Calculated properties

| compound | symmetry | system | method | remark | result |
|---|---|---|---|---|---|
| BaSr3Ti4O12 | I4mm | (100) surface, ending in BaSr3O4 over Ti4O8, from the bulk band edges | r2SCAN | - | surface electron affinity 1.3 eV |
| CuMn2Br5 | Cm | - | r2SCAN+U+rVV10 | - | electron mass (along b) 0.46 m_e; electron mass (at 5° from the normal to the bc plane) 0.57 m_e; electron mass (at 5° from c) 0.68 m_e |
| Tl2CdBr2Cl2 | Ama2 | - | r2SCAN+rVV10 | - | field gradient Vzz (Cd) 1.86 ×10²¹ V/m²; field gradient's asymmetry (Cd) 0.55; field gradient Vzz (Br) 19.9 ×10²¹ V/m²; field gradient's asymmetry (Br) 0.36; quadrupole coupling size (Br) 149 MHz; highest NQR line (Br) 75.9 MHz |
| La3Ru | Cmcm | - | r2SCAN | - | volume 32 Å³ per atom |
| NbMoTe4 | P-3m1 | +1% (0001) biaxial strain | r2SCAN+rVV10 | - | strain normal to the (0001) plane -0.717 % |
| YCuSe2 | P1 | - | r2SCAN | - | electron mass (at 18° from the normal to the ab plane) 0.37 m_e; electron mass (at 5° from a) 0.71 m_e; electron mass (at 7° from the normal to the ac plane) 1.1 m_e |
| ScTe3 | Cmcm | sheet, 2 layers | rVV10 | doubtful | cleavage energy 0.4 J/m² |
| Sc2CoIr | P4/mmm | - | r2SCAN | - | theoretical band gap 0.0 eV |
| Pb6O(BO3)3F | Pbcm | - | r2SCAN | - | energy above hull 2 meV/atom; cohesive energy 5.13 eV/atom; density 7.32 g/cm³; formation energy with spin-orbit coupling -1.809 eV/atom |
| WRu2Zn | Fm-3m | - | HSEsol | - | volume 14 Å³ per atom |
| Cu3O2 | R-3m | - | r2SCAN | - | shear modulus 12.4 GPa; Young's modulus 34.6 GPa; Poisson ratio 0.40; density 5.89 g/cm³; hydrostatic bulk modulus 54.9 GPa; universal anisotropy index 1.0 |
| Rh3PdGa2 | Pmc2_1 | - | r2SCAN | - | formation energy -0.5 eV per atom |
| As2OS2 | Cmc2_1 | - | HSE06+D3(BJ) | - | formation energy -0.4 eV per atom |
| La6PtSe5 | C2/m | - | r2SCAN+rVV10 | metallic, and in good metals electrons carry most of the heat | bulk over shear modulus 2.11; longitudinal sound speed 4.08 km/s; transverse sound speed 2.20 km/s; mean sound speed 2.46 km/s; Debye temperature 240 K; minimum lattice thermal conductivity 0.51 W/(m K) |
| orthorhombic dicalcium germanide | - | - | r2SCAN | - | electron mass in the lightest direction 0.15 mₑ; electron mass in the heaviest direction 0.74 mₑ; electrons' distance to the next band at their edge 0.74 eV; electrons' least distance to the next band, among the states near their edge 0.58 eV; distance from the electrons' edge to the other spin's 0.00 eV; hole mass in the lightest direction 0.19 mₑ |
| ZnBeSi2N4 | I-4 | Al on Si's site, site 2d at 0 0.5 0.75, in the growth that favours it most | r2SCAN with HSE06 band edges | further charges may be stable | formation energy with Fermi level in mid gap 0.99 eV |